Computed values

formula  symmetry  case  functional  remark  result
BaNiO3-type barium titanium sulfide  -  -  r²SCAN + spin-orbit coupling  The undoped crystal's own electrons and holes change the coefficient by 10 μV/K or more up to 10²⁰ per cm³ at 300 K, up to 10²⁰ at 600 K and up to 10²¹ at 900 K, and the second set's often at heavier doping and lower temperature too. Those values, of which some even have their sign reversed, hang on the overlap, and on giving electrons and holes the same relaxation time. r2SCAN can close a real gap. HSE06 gives these bands a gap of 0.17 eV  S (undoped, 300 K) -3 μV/K; S (undoped, 600 K) -12 μV/K; S (undoped, 900 K) -2 μV/K
delafossite AgScO2  R-3m  Sc vacancy, in equilibrium with the phases into which the crystal would decompose  r²SCAN with HSE06 band edges  further charges may be stable  formation energy at the VBM for charge state -2 6.27 eV; formation energy at the VBM for charge state -3 7.22 eV